First-principles data

## C11H16O5 (P-1)
r2SCAN+rVV10 results
volume: 8 Å³ per atom

## K2CuAgHf2Se6 (Amm2)
DFT-r2SCAN results
volume: 25 Å³ per atom

## K2AuBr2Cl2 (Cmmm)
DFT-r2SCAN results
volume: 32 Å³ per atom

## BaCaMg (I4mm), -1% biaxial strain in the (110) plane
MS1 results
volume: 42 Å³ per atom

## Li2CaMgI6 (R3)
PBEsol+D3(BJ) results
volume: 30 Å³ per atom

## GaSb0.244As0.756 (F-43m), random alloy
r2SCAN+rVV10 results
volume: 24 Å³ per atom

## CaNbVO6 (P-1), ordered, space group P-1, 67% unlike pairs
MACE-MPA-0 (machine-learned potential) results
volume: 14 Å³ per atom

## CBrN (Pmmn), -0.8% biaxial strain in the (010) plane
PET-OMat-S+D3(BJ) (machine-learned potential) results
volume: 22 Å³ per atom